DFT results

At the r2SCAN+rVV10 level, ordered K$_{0.5}$Na$_{0.5}$Cl (Imma) shows a frequency of the lowest-lying optical mode of 45 cm⁻¹, a highest Γ-point phonon frequency including LO–TO splitting of 251 cm⁻¹ and a frequency ω for in-phase motion of sodium and its periodic copies of 126 cm⁻¹.
At the r2SCAN+rVV10 level, WO$_{7}$Se$_{2}$ (P1) shows a frequency of the lowest-lying optical mode of 76 cm⁻¹, a highest Γ-point phonon frequency including LO–TO splitting of 980 cm⁻¹, a total hyperbolic bandwidth of 656 cm⁻¹ and an ω$_{min}$ of the polar optical modes of 76 cm⁻¹.